Simulation summary

compound, space group, functional, volume [Å³/atom]
nickel phosphide (Ni5P), C2/m, r2SCAN meta-GGA, 10.5